Simulation summary

Within r2SCAN+rVV10, orthorhombic RuB2(100)/rhombohedral KErS2(0001) (remark: this method failed a lab check: work of separation) is found to have a work of separation of 0.41 J/m2.
Within r2SCAN+rVV10, orthorhombic ZrSi(010)/hexagonal InN(11-20) (remark: this method failed a lab check: work of separation) is found to have a work of separation of 2.03 J/m2.
the interface between RuAl(110) and C54-type TiSi2(111) was studied in r2SCAN+rVV10 (remark: this method failed its lab check), where its work of separation equals 3.72 J/m2, its work of adhesion (lesser of the work of separation and twice the metal surface energy) equals 3.72 J/m2 and its contact angle equals 68 °.
Within r2SCAN+rVV10, rock-salt NdTe(100)/rock-salt LaBi(100) is found to have a work of separation of 1.36 J/m2, a smallest cross-interface atomic separation of 3.21 Å and a ΔΦ (NdTe relative to LaBi) of -0.93 eV.
Within r2SCAN+rVV10, cubic AcH2(111)/trigonal CaZn2As2(0001) (remark: this method failed a lab check: work of separation) is found to have a work of separation of 1.67 J/m2.
orthorhombic TiGe2(001)/trigonal SiO2(01-11) was studied in r2SCAN+rVV10 (remark: this method failed a lab check: work of separation), where its work of separation equals 1.18 J/m2.
Within r2SCAN+rVV10, rutile CoF2(100)/tetragonal TeO2(100) is found to have a work of separation of 0.310 J/m2, a smallest cross-interface atomic separation of 2.11 Å and an interface dipole of 1.23 eV.
tetragonal PdHg(110)/fcc Rh(110) was studied in r2SCAN+rVV10, where its work of separation equals 3.03 J/m2, its smallest cross-interface atomic separation equals 2.52 Å and its ΔΦ (PdHg relative to Rh) equals -0.10 eV.
Within r2SCAN+rVV10, Fd-3m Gd2Ti2O7(110) on Cmc21 BaMgF4(010) is found to have a work of separation of 0.74 J/m2, a smallest cross-interface atomic separation of 2.14 Å and an interface dipole of -0.68 eV.
TiAl(101) on B-ended ZrB2(0001) (aluminium diboride structure) was studied in r2SCAN+rVV10 (remark: this method failed its lab check), where its work of separation equals 5.65 J/m2, its work of adhesion (lesser of the work of separation and twice the metal surface energy) equals 4.09 J/m2 and its contact angle equals 0 °.
Within r2SCAN+rVV10, orthorhombic Mo2C(101)/hexagonal ZrB2(10-11) is found to have a work of separation of 4.20 J/m2, a smallest cross-interface atomic separation of 1.61 Å and a ΔΦ (Mo2C relative to ZrB2) of 0.21 eV.
Fd-3m La2Hf2O7(110) on I-42d CuInS2(110) was studied in r2SCAN+rVV10, where its work of separation equals 0.74 J/m2, its smallest cross-interface atomic separation equals 2.09 Å and its interface dipole equals -1.78 eV.
Within r2SCAN+rVV10, tetragonal BPO4(100)/tetragonal InGaSb2(100) [zincblende (110)] is found to have a work of separation of 0.79 J/m2, a smallest cross-interface atomic separation of 1.94 Å and an interface dipole of 1.84 eV.
orthorhombic GeSe(100)/hexagonal BaNiO3(10-10) was studied in r2SCAN+rVV10, where its work of separation equals 0.441 J/m2, its smallest cross-interface atomic separation equals 3.23 Å and its interface dipole equals 0.714 eV.
Within r2SCAN+rVV10, orthorhombic Y3Ge4(001)/tetragonal HfH2(101) is found to have a work of separation of 1.89 J/m2, a smallest cross-interface atomic separation of 2.28 Å and a ΔΦ (Y3Ge4 relative to HfH2) of 0.506 eV.
Within r2SCAN+rVV10, trigonal NiTe2(0001)/hexagonal WSe2(0001) (remark: this method failed a lab check: work of separation) is found to have a work of separation of 0.32 J/m2.
Within r2SCAN+rVV10, Al(111) on SrO-ended SrTiO3(001) (cubic perovskite structure) (remark: this method failed its lab check) is found to have a work of separation of 1.16 J/m2, a work of adhesion (lesser of the work of separation and twice the metal surface energy) of 1.16 J/m2 and a contact angle of 83 °.
tetragonal ZrAl3(001)/tetragonal Sr3Ti2O7(001) was studied in r2SCAN+rVV10 (remark: this method failed a lab check: work of separation), where its work of separation equals 2.03 J/m2.
Fm-3m LiCl(100) on F-43m GaAs(100) was studied in r2SCAN+rVV10, where its work of separation equals 0.227 J/m2, its smallest cross-interface atomic separation equals 2.91 Å and its interface dipole equals -0.616 eV.
hexagonal Ru(0001)/trigonal Hf2N2S(0001) was studied in r2SCAN+rVV10 (remark: this method failed a lab check: work of separation), where its work of separation equals 2.60 J/m2.
Within r2SCAN+rVV10, orthorhombic RuB2(110)/rock-salt LiH(100) (remark: this method failed a lab check: work of separation) is found to have a work of separation of 1.04 J/m2.
orthorhombic Ag2SO4(001)/rhombohedral Ba2BiSbO6(10-11) was studied in r2SCAN+rVV10, where its work of separation equals 0.99 J/m2, its smallest cross-interface atomic separation equals 2.21 Å and its interface dipole equals 2.58 eV.
hexagonal Pt2B(0001)/fcc Cu(111) was studied in r2SCAN+rVV10, where its work of separation equals 3.90 J/m2, its smallest cross-interface atomic separation equals 2.46 Å and its ΔΦ (Pt2B relative to Cu) equals 0.502 eV.
hexagonal Ti(0001)/ε-GaSe(0001) was studied in r2SCAN+rVV10 (remark: this method failed a lab check: work of separation), where its work of separation equals 2.04 J/m2.